CuZn2AlS4 in I-42m
functional: r2SCAN meta-GGA
mean phonon frequency (Cu): 114 cm-1
mean phonon frequency (Zn): 149 cm-1
mean phonon frequency (Al): 332 cm-1
mean phonon frequency (S): 280 cm-1

Gd$_{5}$Mo$_{2}$O$_{12}$ in C2/m, No. 12
functional: r²SCAN with the gap of HSE06, with independent particles
film's extinction coefficient k at 193 nm: 0.62
film's refractive index n at 193 nm: 2.33